First-principles data

trigonal Ag$_{2}$F(01$\bar{1}$1) contact to monoclinic V$_{2}$O$_{5}$(001) by r2SCAN+rVV10 with HSE06 band edges (remark: this method failed a lab check: a barrier's change between two metals on one substrate) -> Schottky barrier Φ$_{n}$ 0.35 eV, Schottky barrier Φ$_{p}$ 2.48 eV
Ca$_{2}$N/Ge(110) Schottky junction by r2SCAN with HSE06 band edges (remark: this method failed its lab check) -> Schottky barrier Φ$_{n}$ 0.74 eV, Schottky barrier Φ$_{p}$ -0.08 eV
Fm-3m Pd(110) on Imma MgB7(010), fit 3 by r2SCAN+rVV10 with HSE06 band edges (remark: this method failed a lab check: a barrier's change between two metals on one substrate) -> Schottky barrier Φ$_{n}$ 1.27 eV, Schottky barrier Φ$_{p}$ 0.882 eV
Sn(100)/scheelite-type LiYF$_{4}$(112) by r2SCAN+rVV10 with HSE06 band edges -> Schottky barrier Φ$_{n}$ 4.04 eV